Simulation summary

LiScSn2O6 (R3) | r2SCAN+rVV10 | computed E_g 3.42 eV